{"formula": "ordered ZnTe0.2Se0.8", "sg": "No. 119", "xc": "r2SCAN", "powder d [pm/V]": 24.0, "largest d with pump and harmonic polarised alike [pm/V]": 32.7, "Miller ratio [pm/V]": 0.126}